compound  symmetry  method  states at Fermi level with spin-orbit coupling [per eV per atom]
Ta$_{2}$Ga$_{5}$  P4/mbm  r2SCAN  0.35